Computed values

HSEsol predicts that a neutral aluminum interstitial in Al5Ir (space group I4/mcm) (24-atom cell) has a D(E) averaged from about 0.4 eV below to about 0.4 eV above EF of 0.168 states/eV per atom.

HSE06 + spin-orbit coupling gives electrons in Ca2VO3(AsO4) (space group Cm) (remark: The electrons are so heavy that they may hop rather than move in bands, which the calculation assumes) an absolute Seebeck coefficient S(T = 600 K) at doping level N = 1e+18 cm⁻³ of -852 μV K⁻¹, an absolute Seebeck coefficient S(T = 600 K) at doping level N = 1e+19 cm⁻³ of -654 μV K⁻¹, an absolute Seebeck coefficient S(T = 600 K) at doping level N = 1e+20 cm⁻³ of -455 μV K⁻¹ and an absolute Seebeck coefficient S(T = 600 K) at doping level N = 1e+21 cm⁻³ of -255 μV K⁻¹.